- Sr2Si5N8 (space group Cc), temperature: 300: r2SCAN four-phonon scattering fraction for heat-carrying modes at 300 K from the Boltzmann transport equation with r2SCAN 3.5 %, Λ50 at 300 K (phonon BTE, r2SCAN) 173.1 nm
- Zr8O2N3 (space group R-3m), temperature: 300: r2SCAN four-phonon scattering fraction for heat-carrying modes at 300 K from the Boltzmann transport equation with r2SCAN 5.0 %, Λ50 at 300 K (phonon BTE, r2SCAN) 67.6 nm